strontium polonide [Fm3̄m] was studied in full matrix elements in PBEsol, on HSE06's bands, where its full-matrix-element hole mobility equals 92 cm² V⁻¹ s⁻¹.